compound	symmetry	case	functional	remark	ΔHf (EF = E_VBM + Eg/2) [eV]
Sr5Ga6O14	P21/c	Si on Ga's site, site 4e at 0.39 0.06 0.21, in the growth that favours it most	r2SCAN with HSE06 band edges	-	-0.24
Bi6Ti3TeO18	P1	Ti vacancy, site 1a at 0.36 0.04 0.78, in the growth that favours it most	r2SCAN with HSE06 band edges	-	2.94
Be2Si2AsP3	C2	carbon on the phosphorus site, 2b position, fractional coordinates 0, 0.23, 0.5, optimal growth conditions for forming the defect	r2SCAN with HSE06 band edges	-	1.55
yttrium aluminum oxide (Y4Al2O9)	P21/c	vacant aluminum site, 4e site, x = 0.09, y = 0.68, z = 0.38, in the growth limit that most favours the defect	r2SCAN with HSE06 band edges	-	2.88
indium selenide (In6Se7)	P21/m	arsenic on the selenium site, 2e site, x = 0.24, y = 0.25, z = 0.23, in the growth limit that most favours the defect	r2SCAN+rVV10 with HSE06 band edges	-	0.44
Dy2OS2	Pnma	nitrogen on the oxygen site, in the growth regime where the defect forms most readily	r2SCAN with HSE06 band edges	-	1.04
Sr6CaZr(BO3)6	R-3	fluorine on the oxygen site, Wyckoff site 18f, x = 0.01, y = 0.26, z = 0.19, optimal growth conditions for forming this defect	r2SCAN with HSE06 band edges	further charges may be stable	0.48
clinocervantite (SbO2)	-	nitrogen on the oxygen site, Wyckoff site 8f, x = 0.09, y = 0.09, z = 0.97, optimal growth conditions for forming this defect	r2SCAN with HSE06 band edges	-	2.89
chalcopyrite CdGeP2	I-42d	Er on Cd's site, in the growth that favours it most	r2SCAN with HSE06 band edges	-	1.69
CaGaO(BO3)	Ccc2	B vacancy, in the growth that favours it most	r2SCAN with HSE06 band edges	-	4.43
Ba3ZnPtO6	R-3c	Zn vacancy, in the growth that favours it most	r2SCAN with HSE06 band edges	further charges may be stable	-0.07
La3CuGeS7	P63	aluminum on the germanium site, in the growth regime where the defect forms most readily	r2SCAN with HSE06 band edges	further charges may be stable	-0.62
3R-MoSeS	-	selenium-on-molybdenum antisite defect, in the growth regime where the defect forms most readily	r2SCAN+rVV10 with HSE06 band edges	-	3.34
strontium calcium silicide (SrCaSi)	Pnma	lithium on the calcium site, in the growth regime where the defect forms most readily	r2SCAN with HSE06 band edges	-	0.39
potassium gallium hydride (KGaH4)	Pnma	strontium on the potassium site, in equilibrium with the host's decomposition products	r2SCAN with HSE06 band edges	-	-0.14
magnesium titanium nitride (MgTiN2)	R-3m	vacant titanium site, in the growth regime where the defect forms most readily	r2SCAN with HSE06 band edges	By its imaginary polar vibration the perfect crystal would distort at 0 K, and these numbers are for the undistorted form	5.44
LiB13C2	Imma	vacant carbon site, in the growth regime where the defect forms most readily	r2SCAN with HSE06 band edges	-	1.64
PtP2S6	C2	chlorine on the sulfur site, 4c site at fractional coordinates (0.24, -0.0, 0.76), growth optimized for forming this defect	r2SCAN+rVV10 with HSE06 band edges	-	1.03
Sr2GeO4	P21/c	germanium self-interstitial, in the growth regime where the defect forms most readily	r2SCAN with HSE06 band edges	further charges may be stable	3.36
BaMgAsF	P4/nmm	potassium on the barium site, in the growth regime where the defect forms most readily	r2SCAN with HSE06 band edges	-	0.53
Bi2(SeO3)3	P21/c	hydrogen at an interstitial site, in the growth regime where the defect forms most readily	r2SCAN with HSE06 band edges	-	0.77
ordered Mg0.8Zn0.2O	C2/m	aluminum on the magnesium site, most favourable growth environment for this defect, position 4i, (x, y, z) = (0.2, 0, 0.8)	r2SCAN with HSE06 band edges	-	0.18
HfSnSi2O7	C2	vacant tin site, in the growth regime where the defect forms most readily	r2SCAN with HSE06 band edges	further charges may be stable	-0.36
PtS	P42/m	interstitial S, in the growth that favours it most	r2SCAN with HSE06 band edges	-	3.85